Computed values

Si2As2O7 [P-1] was studied in r2SCAN+rVV10, where its volume equals 14.3 Å³/atom.
Within r²SCAN, Sc₈CAs₃Te₄ [No. 166] is found to have a volume of 21.8 Å³/atom.